DFT results

[G0W0 from r²SCAN, before the exciton] SrAl4O7 in C2/c: calculated band gap by G0W0, before the exciton = 6.96 eV
[G0W0 from r²SCAN, before the exciton] double perovskite barium zinc tungstate: calculated band gap by G0W0, before the exciton = 4.81 eV
[G0W0 from r²SCAN, before the exciton] SiB2F10 in I-4m2: calculated band gap by G0W0, before the exciton = 14.60 eV